First-principles data

r2SCAN and r2SCAN+rVV10 predicts that Sb₂SeS₂ in C2/m has a low-frequency dielectric constant of 42.9.